DFT results

Pm-3n Mo3Ga(110) on Imma Ca3GeO(121) by r2SCAN+rVV10 (remark: this method failed a lab check: work of separation) → work of separation 2.17 J/m²